| crystal | space group | theory | result |
|---|---|---|---|
| Zn<sub>2</sub>OSe | P2<sub>1</sub>, No. 4 | r2SCAN+rVV10 | unit-cell volume 1359 Å³; number of atoms in the cell 80 |
| Ga<sub>2</sub>Sc<sub>2</sub>YN<sub>5</sub> | I4/mmm, No. 139 | DFT (PBEsol) | volume of the conventional unit cell (Z = 2) 227.5 Å³ |
| MnTl<sub>2</sub>GeBr<sub>6</sub> | R-3, No. 148 | r2SCAN+U+rVV10 | conventional cell volume (hexagonal axes) 905.4 Å³; number of formula units Z 3 |
| HgInAu<sub>4</sub>Ag<sub>2</sub>Mg<sub>4</sub> | P2/m, No. 10 | GAM | conventional cell volume (Z = 1) 236.3 Å³; volume per atom 19.69 Å³ |
| ZrTi4Co | P4/mmm | r2SCAN+rVV10 | unit-cell volume 100.2 Å³; number of atoms in the cell 6 |
| SrCa2LaNi | P4/mmm | HSE06 hybrid DFT | cell volume V (5 atoms) 184.9 Å³ |
| Ni<sub>6</sub>MgSi<sub>6</sub> | P6/mmm, No. 191 | DFT (PBE) | unit-cell volume 158.9 Å³; number of atoms in the cell 13 |
| CrGa<sub>3</sub>O<sub>6</sub> | P2<sub>1</sub>/m, No. 11 | r2SCAN+U | unit-cell volume (20 atoms) 210.8 Å³ |
| Ta<sub>2</sub>Mn<sub>3</sub>O<sub>8</sub> | I4<sub>1</sub>/a, No. 88 | vdW-DF3-opt2 | unit cell volume 1233 Å³; number of formula units Z 8 |
| PbGe3O8 | C2/m | r2SCAN meta-GGA | unit cell volume 249.7 Å³; number of atoms in the cell 24; volume per atom 10.40 Å³ |
| PbTl<sub>4</sub>Te<sub>3</sub> | I4/mcm, No. 140 | OFR2 | unit-cell volume 1019 Å³; number of atoms in the cell 32; volume per atom 31.84 Å³ |
| Bi<sub>3</sub>LaK<sub>4</sub>S<sub>8</sub> | R-3m, No. 166 | r2SCAN+rVV10 | unit-cell volume (hexagonal axes, 48 atoms) 1294 Å³ |